DFT results

an optimally tuned hybrid (PBE-based) run on Hg2WO4 [P2/c] finished: tuned share of exact exchange at short range = 43.3 %, spread of the Wannier function that it's tuned on = 2.61 Å²
r²SCAN run on PbMnF6 [R-3m] finished: magnetic moment = 0.0 μB per atom